Computed values

[SOGGA11] HMnOCl (Cmc2_1): net moment = 0.0 μB per atom
[r²SCAN] SrIr2As2 (P4/nmm): net moment = 0.0 μB per atom
[BEEF-vdW] intermetallic PtCo (R-3m), lattice fixed to that of PtRu: net moment = 1.1 μB per atom [experiment: unstrained PtCo (CuAu type, P4/mmm): saturation moment per atom 1 μB (0 K, ordered state)]
[r²SCAN] PrZn3MnN4 (praseodymium zinc manganese nitride) (P3m1) (remark: 4f moments left out; the magnetic order is undecided): net moment = 0.4 μB per atom